DFT results

Crystal; Space group; Method; Result
Ta3Nb5; No. 229; SOGGA; unit cell volume (16 atoms) 279.4 Å³
TiNbRh4Al2; No. 25; GAM; unit cell volume (8 atoms) 119.5 Å³